Computed values

BaPdZn (space group P213) was studied in r2SCAN, where its states at the Fermi level per eV per atom of its element (Ba 5d) equals 0.87, its states at the Fermi level per eV per atom of its element (Pd 4d) equals 0.16 and its states at the Fermi level per eV per atom of its element (Zn 3d) equals 0.010.
Within r2SCAN, N₃ScV₃Zr₂ (space group Pmmn) is found to have an energy of formation of -1.37 eV/atom.
Within r2SCAN+rVV10, CdTe₂Zn (space group R3m) is found to have a bulk over shear modulus of 2.59, a longitudinal sound speed of 3.49 km/s, a transverse sound speed of 1.76 km/s, a mean sound speed of 1.98 km/s, a Debye temperature of 187 K and a minimum lattice thermal conductivity of 0.39 W/(m K).
A random alloy of ZnCr0.5Fe1.5O4 (space group Fd-3m) was studied in r2SCAN+U, where its volume equals 10.7 Å³/atom.
O₁₂Y₄Zr₃ (space group P1̄) was studied in HSE06, where its calculated band gap equals 5.83 eV.
N on Al's site in Al3O3N (space group R-3m) (site 6c at 0 0 0.37, in the growth that favours it most) was studied in r2SCAN with HSE06 band edges (remark: further charges may be stable), where its formation energy with Fermi level in mid gap equals 7.05 eV.
Within LDA, MgO₃Sn₂ (space group Pmn2₁) is found to have a hole mass (harmonic mean over directions) of 0.467 m_e.
Within r2SCAN, CoIrSi (space group P4/nmm) is found to have a magnetisation of 0.53 T and a spin polarisation at Fermi level of -68 %.
Cd₃Mg₂STe₄ (space group R3m) was studied in PBEsol, where its lowest optical phonon at the zone centre (negative if imaginary) equals 21.51 cm⁻¹.
Within HSE06, AsHgSbSn₃ (space group P2₁/m) is found to have a calculated band gap of 0.00 eV.
amorphous B₂₉.₄Mg₁₃.₂O₅₇.₄ was studied in r2SCAN (remark: a learned potential made the glass), where its static dielectric constant equals 5.566.
Within r2SCAN+U, BaCo₄O₇Y (space group Cmc2₁) is found to have an electron density of states mass of 9.5 m_e, an effective density of conduction states at 300 K of 7.4e+20 per cm³, a distance to the next conduction band of its spin of 0.00 eV, a hole mass of 4.9 m_e, a hole density of states mass of 7.6 m_e and an effective density of valence states at 300 K of 5.2e+20 per cm³.
Within r2SCAN, the (201̄) O₈SrV₄ surface (space group C2/m) (2 O termination above V) is found to have a work function of 3.94 eV.
Within PET-OMat-S (machine-learned potential), Hg₃In₂Y₆Zn (space group I4mm) is found to have an energy of formation of -0.49 eV/atom.
Sc7Rh2Bi2 (space group Imm2) was studied in r2SCAN, where its resistivity times mean free path along worst axis equals 151 ×10⁻¹⁶ Ω m².
K2NaSiH3S2 (space group I4cm) was studied in HSEsol, where its volume equals 20.0 Å³/atom.
Ga₂IrSc₂ (space group P4/mbm) was studied in r2SCAN, where its unscreened plasma energy of free electrons equals 3.82 eV, its least unscreened plasma energy over polarisations equals 2.22 eV, its lowest plasmon equals 15.83 eV, its sunlight absorbed by an opaque piece equals 46 %, its daylight through a 10 nm film equals 23 % and its width of hyperbolic range equals 0.00 eV.
Within r2SCAN+U, O₂SbV (space group C2/m) is found to have a magnetisation of 0.45 T and a spin polarisation at Fermi level of 64 %.
Within HSEsol, AgHgRbSe₂ (space group C2/m) is found to have a calculated band gap of 0.75 eV.
Within r2SCAN, BaGe₃O₁₀Y₂ (space group P2₁/m) (temperature: 600 K) is found to have a median free path (heat carriers) of 11 nm, a median speed (heat carriers) of 2.4 km/s and a median lifetime (heat carriers) of 4.5 ps.
ScZrRhCu (space group F-43m) was studied in HISS, where its lowest optical phonon at the zone centre (negative if imaginary) equals 76.53 cm⁻¹.
Na2BeF4 (space group P21/c) was studied in r2SCAN, where its electron density of states mass equals 0.63 m_e, its effective density of conduction states at 300 K equals 1.2e+19 per cm³, its distance to the next conduction band equals 2.11 eV, its hole mass equals 45 m_e, its hole density of states mass equals 27 m_e and its effective density of valence states at 300 K equals 3.5e+21 per cm³.
NaNpPdSe₃ (space group P2₁/m) was studied in r2SCAN+rVV10, where its volume equals 24.9 Å³/atom.
Within r2SCAN, GaPRh₂ (space group P2₁/c) is found to have a field gradient Vzz (Ga) of -5.23 ×10²¹ V/m², a field gradient's asymmetry (Ga) of 0.93, a quadrupole coupling size (Ga) of 21.6 MHz, a highest NQR line (Ga) of 12.3 MHz, a field gradient Vzz (P) of -3.10 ×10²¹ V/m² and a field gradient's asymmetry (P) of 0.90.